Simulation summary

1. Sr2YbCu2O4Cl2 (I4/mmm): r2SCAN magnetic moment per atom 0.00 μ_B/atom
2. NaCuPtO₄ (Imma, orthorhombic): r2SCAN magnetic moment per atom 0.00 μ_B/atom
3. Ta₂Mn₃Al (R3̄m, rhombohedral): r2SCAN magnetic moment per atom 0.00 μ_B/atom
4. Y₃RuGe₂ (Pnma, orthorhombic): r2SCAN magnetic moment per atom 0.00 μ_B/atom
5. Li₂Zn₆FeGaO₈(CO₃)₂ (Pc, monoclinic): r2SCAN+U magnetic moment per atom 0.00 μ_B/atom
6. Ca2LaPtO6 (P21/c): r2SCAN magnetic moment per atom 0.10 μ_B/atom
7. GdRu3B2 (P6/mmm): r2SCAN magnetic moment per atom 1.08 μ_B/atom
8. Ga₂Al₄O₉ (P3̄c1, trigonal): r2SCAN magnetic moment per atom 0.00 μ_B/atom
9. Bi4Te2Se (R-3m): LDA magnetic moment per atom 0.00 μ_B/atom
10. MoOBr₂ (Immm, orthorhombic): r2SCAN+U+rVV10 magnetic moment per atom 0.00 μ_B/atom
11. Mn₃Al₂B₂ (Cmmm, orthorhombic): r2SCAN magnetic moment per atom 0.00 μ_B/atom
12. Ca₁₀O(AsO₄)₆ (P6̄, hexagonal): r2SCAN magnetic moment per atom 0.00 μ_B/atom
13. Cs₂SmReN₄ (Pc, monoclinic): r2SCAN (remark: 4f moments left out) magnetic moment per atom 0.00 μ_B/atom
14. Ba2ZrF8 (Pnma): r2SCAN magnetic moment per atom 0.00 μ_B/atom
15. SrCaCu2O4 (I4/mmm): r2SCAN+U magnetic moment per atom 0.00 μ_B/atom
16. FeNi₂Ge (Fm3̄m, cubic): rSCAN magnetic moment per atom 0.87 μ_B/atom